Calculated properties

With r2SCAN, we obtain for wolframite-type ScTaO4 an incompressibility of 191 GPa.